Simulation summary

trigonal Sn₃Sb₂Se₆ in #147 | r2SCAN+rVV10 | interband threshold energy E_ib 0.64 eV | absorptance averaged over the solar spectrum in the opaque limit 57 % | visible light transmittance of a 10 nm film 29 % | bandwidth of hyperbolic dispersion 0.00 eV | average interband contribution to Im(ε) in the 800–2500 nm range 3.6
orthorhombic CaPdPtIn₅ in #44 | r2SCAN | rigidity modulus 27.3 GPa | Young's modulus (Y) 72.7 GPa | Poisson ratio 0.33 | crystallographic density D_x 8.28 g/cm3 | incompressibility K 69.8 GPa | elastic anisotropy (universal index) 0.22
orthorhombic Sr₃Au₁₁ in #71 | r2SCAN | average interband contribution to Im(ε) in the 800–2500 nm range 44
hexagonal Ba₃AsP₂ in #189 | r2SCAN+rVV10 | ⟨q_Bader⟩(Ba) 1.30 e | ⟨q_Bader⟩(As) -1.28 e | ⟨q_Bader⟩(P) -1.31 e
zinc blende InP, substitutional Te impurity at the P site, in the growth regime where the defect forms most readily | r2SCAN+rVV10 with HSE06 band edges (remark: further charges may be stable) | formation energy with the Fermi level at midgap 0.14 eV
monoclinic ScAlO₃ in #11 | r2SCAN | rigidity modulus 77.8 GPa | Young's modulus (Y) 201 GPa | Poisson ratio 0.29 | crystallographic density D_x 3.36 g/cm3 | incompressibility K 160 GPa | elastic anisotropy (universal index) 0.55; vs measured: ScAlO3 (GdFeO3-type perovskite, Pnma): bulk modulus = 218 GPa (isothermal, from high-pressure compression); ScAlO3 (perovskite, Pnma): shear modulus = 140 GPa (isotropic aggregate value), density = 4.28 g/cm³
tetragonal BaNi₂P₄ | r2SCAN | computed energy band gap 0.00 eV
monoclinic Th(AsO₄)Br in #12 | HSE06 | computed lowest direct bandgap 4.44 eV | computed E_gap with SO coupling 4.42 eV | computed direct band gap with SOC 4.42 eV
orthorhombic SmNiGa in #62 | r2SCAN | ħω_p 3.09 eV | root mean square (RMS) electron velocity on the Fermi surface 3.39 ×10⁵ m/s | product of resistivity and mean free path 18.8 ×10⁻¹⁶ Ω m² | minimum plasma frequency 2.86 eV | Drude plasma energy (maximum over directions) 3.21 eV | ρλ along the most favorable axis 17.6 ×10⁻¹⁶ Ω m²
monoclinic NiCrTe₂ in #14 | r2SCAN+rVV10 | volume per atom 22.2 Å³ per atom
Ba2RuSnO6 in P4/mmm | PBEsol | C33 290.6 GPa | C44 90.99 GPa | isotropic Poisson ratio (VRH) 0.258 | isotropic aggregate V_P 6.196 km s⁻¹ | aggregate shear-wave velocity V_S 3.540 km s⁻¹ | θ_D from the mean sound velocity 494.9 K
orthorhombic SrCa₁₀Mg₂ in #69 | r2SCAN | worst-axis ρ_0λ 24.2 ×10⁻¹⁶ Ω m² | transport spin polarization P_t -5 %